Within HSE06+SOC, positive charge carriers (holes) in Dion–Jacobson layered perovskite RbCa2Nb3O10 is found to have a Seebeck coefficient α for a doping density of 1e+18/cm³ at 600 K of 789 uV/K, a Seebeck coefficient α for a doping density of 1e+19/cm³ at 600 K of 591 uV/K, a Seebeck coefficient α for a doping density of 1e+20/cm³ at 600 K of 392 uV/K and a Seebeck coefficient α for a doping density of 1e+21/cm³ at 600 K of 190 uV/K.